With MACE-MPA-0 (machine-learned potential), we obtain for trigonal YbGa2P2 (space group P-3m1) (remark: without LO-TO splitting) a highest phonon wavenumber at q = 0 (without LO–TO splitting) of 279 cm⁻¹.

Calculations on trigonal NbMoSeTe3 (space group P3m1) (+3% equibiaxial strain in (0001)) with rVV10 (remark: without LO-TO splitting) yield a highest phonon wavenumber at q = 0 (without LO–TO splitting) of 251 cm⁻¹.

With HSE06 hybrid DFT, we obtain for tetragonal Ag2TeI4 (space group I4/m) (-0.8% equibiaxial strain in (100)) (remark: without LO-TO splitting) a highest phonon wavenumber at q = 0 (without LO–TO splitting) of 132 cm⁻¹.

With r2SCAN meta-GGA, we obtain for orthorhombic Ta3Ru4Cu (space group Pmmm) (uniaxially strained by +3% along [001]) (remark: without LO-TO splitting) a highest phonon wavenumber at q = 0 (without LO–TO splitting) of 229 cm⁻¹.

With PET-OMat-S+D3(BJ) (machine-learned potential), we obtain for LiZnN (space group F-43m) (-1% uniaxial strain along [111]) (remark: without LO-TO splitting) a highest phonon wavenumber at q = 0 (without LO–TO splitting) of 498 cm⁻¹.

With GGA-PBEsol, we obtain for tetragonal CoNi4 (space group I4/m) (remark: without LO-TO splitting) a highest phonon wavenumber at q = 0 (without LO–TO splitting) of 275 cm⁻¹.

Calculations on Ta3In (space group P4/mmm) (+1.2% biaxial strain in the (100) plane) with GGA-PBEsol (remark: without LO-TO splitting) yield a highest phonon wavenumber at q = 0 (without LO–TO splitting) of 181 cm⁻¹.

With r2SCAN+rVV10, we obtain for La4Bi2S9 (space group Pnma) (remark: without LO-TO splitting) a highest phonon wavenumber at q = 0 (without LO–TO splitting) of 324 cm⁻¹.

With r2SCAN meta-GGA, we obtain for tetragonal Cu2AuInS4 (space group I-42m) (remark: without LO-TO splitting) a highest phonon wavenumber at q = 0 (without LO–TO splitting) of 325 cm⁻¹.

Calculations on Ba3B2Hf3O12 (space group P-62m) with GGA-PBEsol (remark: without LO-TO splitting) yield a highest phonon wavenumber at q = 0 (without LO–TO splitting) of 1327 cm⁻¹.

With r2SCAN+rVV10, we obtain for orthorhombic PbICl (lead chloride iodide) (space group Pnma) (remark: without LO-TO splitting) a highest phonon wavenumber at q = 0 (without LO–TO splitting) of 187 cm⁻¹.

Calculations on trigonal NiInGaF6 (space group P312) with r2SCAN+U (remark: without LO-TO splitting) yield a highest phonon wavenumber at q = 0 (without LO–TO splitting) of 511 cm⁻¹.

With GGA-PBEsol, we obtain for orthorhombic ZrPt2 (space group Immm) (remark: without LO-TO splitting) a highest phonon wavenumber at q = 0 (without LO–TO splitting) of 168 cm⁻¹.

With Stillinger-Weber (force field), we obtain for rhombohedral Cd4SSeTe2 (space group R3m) (+1% (0001) biaxial strain, out-of-plane dimension fixed) (remark: without LO-TO splitting) a highest phonon wavenumber at q = 0 (without LO–TO splitting) of 337 cm⁻¹.

Calculations on tetragonal TlF (thallium fluoride) (space group P4/nmm) with r2SCAN+rVV10 (remark: without LO-TO splitting) yield a highest phonon wavenumber at q = 0 (without LO–TO splitting) of 229 cm⁻¹.

With SevenNet-l3i5 (machine-learned potential), we obtain for B2 TiRu (space group Pm-3m) (-4.5% uniaxial strain along [111], other dimensions held) (remark: without LO-TO splitting) a highest phonon wavenumber at q = 0 (without LO–TO splitting) of 227 cm⁻¹.

Calculations on orthorhombic Be2Mg2STe3 (space group Pmm2) with r2SCAN meta-GGA (remark: without LO-TO splitting) yield a highest phonon wavenumber at q = 0 (without LO–TO splitting) of 500 cm⁻¹.

With MACE-MPA-0 (machine-learned potential), we obtain for rhombohedral Ge2STe (space group R3m) (-1.5% equibiaxial strain in (0001)) (remark: doubtful: it relaxed to a cell whose proportions differ from the given one's by over 8%; without LO-TO splitting) a highest phonon wavenumber at q = 0 (without LO–TO splitting) of 223 cm⁻¹.

Calculations on monoclinic ScAlTa2O8 (space group P2/m) with GGA-PBEsol (remark: without LO-TO splitting) yield a highest phonon wavenumber at q = 0 (without LO–TO splitting) of 828 cm⁻¹.

With GGA-PBEsol, we obtain for BaPdInSn2 (space group I4mm) (remark: without LO-TO splitting) a highest phonon wavenumber at q = 0 (without LO–TO splitting) of 179 cm⁻¹.

With r2SCAN meta-GGA, we obtain for tetragonal Ca4SiP4 (space group P4_2/nmc) (remark: without LO-TO splitting) a highest phonon wavenumber at q = 0 (without LO–TO splitting) of 455 cm⁻¹.

Calculations on orthorhombic BaAgSn (space group Imm2) with PET-OMat-S (machine-learned potential) (remark: without LO-TO splitting) yield a highest phonon wavenumber at q = 0 (without LO–TO splitting) of 124 cm⁻¹.

Calculations on Pb3Sn3S2Se4 (space group P-3m1) (+1.5% uniaxial strain along [1-100]) with PET-OMAD-S (machine-learned potential) (remark: without LO-TO splitting) yield a highest phonon wavenumber at q = 0 (without LO–TO splitting) of 208 cm⁻¹.

With r2SCAN+U+rVV10, we obtain for monoclinic NH4Fe(HCO2)Cl2 (space group C2/c) (remark: has imaginary modes; without LO-TO splitting) a highest phonon wavenumber at q = 0 (without LO–TO splitting) of 3388 cm⁻¹.